Formula & Space group & Case & Theory & Remark & Result \\
\hline
BaCa$_{2}$Pd$_{2}$ & C2/m & - & r²SCAN & - & wavelength of the reflectance dip 400 nm; reflectance at the local minimum of the reflection spectrum 37 % \\
wurtzite InSb & P63mc & interstitial H, in the growth that favours it most & r2SCAN+rVV10 with HSE06 band edges & - & E$_{form}$ (E$_{F}$ at midgap) 1.76 eV \\
LiNbO3-type PbZnO3 & R3c & electrons & r2SCAN with spin–orbit coupling & The undoped crystal's own electrons and holes change the coefficient by 10 μV/K or more up to 10¹⁸ per cm³ at 300 K, up to 10¹⁹ at 600 K and up to 10¹⁹ at 900 K, and the second set's often at heavier doping and lower temperature too. Those values hang on the gap, and on giving electrons and holes the same relaxation time. r2SCAN usually makes a gap too narrow. HSE06 gives these bands a gap of 1.19 eV & S (600 K, doping 1e+18 cm⁻³) -153 μV K⁻¹; S (600 K, doping 1e+19 cm⁻³) -148 μV K⁻¹; S (600 K, doping 1e+20 cm⁻³) -58 μV K⁻¹ \\
Ti3SnN & Cmcm & - & r²SCAN & - & crystallographic density D$_{x}$ 6.14 g cm⁻³; ΔE vs. competing phases -32 meV atom⁻¹; E$_{coh}$ per atom 5.50 eV atom⁻¹; electronic DOS g(E$_{F}$) 0.62 per eV per atom \\
AsGa$_{3}$Se$_{3}$ & Cm & - & r2SCAN+rVV10 shifted to the HSE06 gap & - & principal refractive index at 589 nm (12° from a) 3.06; b-axis refractive index at 589 nm 3.07; refractive index (589 nm, 22° from c) 3.13 \\
anti-Ruddlesden–Popper Bi$_{2}$Ca$_{4}$O & - & - & GGA-PBEsol & - & electron effective mass 0.20 mₑ \\
KCr(SO4)2 & P-3 & neutral O vacancy, site 2d at 1/3 2/3 0.11, O-rich & r2SCAN+U & - & E$_{f}$ 2.86 eV \\
Cs$_{4}$O$_{12}$Pu$_{3}$Rb & I4/mmm & - & r2SCAN+U & - & energy above hull (E$_{hull}$) 8 meV atom⁻¹; crystallographic density D$_{x}$ 6.99 g cm⁻³ \\
AlAs$_{5}$Ga$_{4}$ & I$\bar{4}$m2 & neutral Ga antisite on the Al site (GaAl), 50-atom supercell, elemental reference states & PET-OMat-S (machine-learned potential) & - & E$_{f}$ 0.30 eV \\
CoY$_{2}$Zn & P4/mmm & - & r²SCAN & - & resistivity–mean free path product along the worst axis 36.9 ×10⁻¹⁶ Ω m² \\
GaLaNiPRh & P4/nmm & - & r²SCAN & - & average La Bader charge 1.58 e; average Ni Bader charge 0.00 e; average Rh Bader charge -1.01 e; average Ga Bader charge 0.27 e; average P Bader charge -0.83 e \\
GaInO$_{4}$Zn & R3m & - & HSE & doubtful: it includes the strain energy of another functional's geometry & heat of formation -1.73 eV atom⁻¹ \\